monoclinic F1 Mg1 O2 Sb1 [P2$_{1}$/m], uniaxially strained by -2% along [001] | r²SCAN+rVV10 | energy relative to the unstrained cell 1.604 meV/atom | uniaxial stress, positive in tension -1.952 GPa
rhombohedral B4 Cd2 Zr3 [R3m] | r2SCAN | theoretical band gap 0.00 eV